DFT results

| compound | symmetry | method | result |
|---|---|---|---|
| intermetallic TaWCo$_{4}$ | No. 187 | PET-OMat-S (machine-learned potential) | conventional cell volume (Z = 2) 148.0 Å³ |
| erbium cobalt hydride ErCoH$_{6}$ | No. 166 | r2SCAN | unit-cell volume (hexagonal axes) 177.4 Å³; number of atoms in the cell 24 |
| sodium vanadium oxide NaV$_{2}$O$_{3}$ | No. 1 | r2SCAN+U | volume of the conventional unit cell 125.2 Å³; number of atoms in the cell 12; volume per atom 10.43 Å³ |
| intermetallic Pt$_{7}$Cu | No. 225 | EAM (force field) | unit-cell volume (32 atoms) 463.3 Å³ |
| C10H8ClNO2S | P-1 | rVV10 | volume of the unit cell 517.9 Å³; number of atoms in the cell 46 |
| NiCO3 | R-3c | r2SCAN+U | volume of the unit cell (hexagonal axes, Z = 6) 270.0 Å³; volume per atom 9.000 Å³ |
| anatase titanium dioxide | No. 141 | MACE-MPA-0+D3(BJ) (machine-learned potential) | cell volume 139.0 Å³; number of formula units Z 4 |
| CCa$_{2}$Ge$_{2}$Os$_{2}$ | No. 12 | r2SCAN | cell volume V 254.4 Å³; number of formula units Z 2 |